Calculated properties

SnHfS3 (Pnma) | GGA-PBEsol | cell volume V (20 atoms): 457.8 Å³
TlTcO4 (I41/a) | SevenNet-0 (machine-learned potential) | cell volume V (Z = 4): 466.3 Å³ | volume per atom: 19.43 Å³
Fe4AsP (Imma) | SevenNet-l3i5 (machine-learned potential) (remark: not the ground state) | cell volume V: 289.3 Å³ | number of formula units Z: 4
Mg3CdTe4 (P-43m) | optB88-vdW | cell volume V: 278.9 Å³ | number of formula units Z: 1
Nd2NF3 (C2/m) | r²SCAN | cell volume V (Z = 4): 374.6 Å³
Mg3ZnSe3Te (Pm) | HISS | cell volume V: 215.3 Å³ | number of atoms in the cell: 8
LaSO (Cmce) | DFT-LDA | cell volume V (Z = 8): 447.3 Å³
GeSi2N4 (P2_1/m) | PET-OMAD-S (machine-learned potential) | cell volume V: 155.2 Å³ | number of formula units Z: 2
ErZn3 (Pnma) | r²SCAN | cell volume V: 280.6 Å³ | number of atoms in the cell: 16 | volume per atom: 17.54 Å³
KAgHgS2 (I-4m2) | r2SCAN+rVV10 | cell volume V: 236.2 Å³ | number of formula units Z: 2
GaAg3 (P6_3/mmc) | SevenNet-l3i5 (machine-learned potential) | cell volume V (8 atoms): 141.4 Å³
V2Ni3 (Cmcm) | HSE (remark: doubtful) | cell volume V: 232.7 Å³ | number of formula units Z: 4
WFe2Al (Fm-3m) | GGA-PBEsol (remark: not the ground state) | cell volume V (16 atoms): 194.5 Å³
Ba3Rh2O9 (R-3c) | r²SCAN | cell volume V (hexagonal axes, 84 atoms): 1203 Å³
Cs2TiCl6 (cesium hexachlorotitanate) (Fm-3m) | DFT-LDA | cell volume V: 950.0 Å³ | number of formula units Z: 4
AlOsO4 (Cmmm) | r²SCAN | cell volume V: 118.4 Å³ | number of atoms in the cell: 12 | volume per atom: 9.870 Å³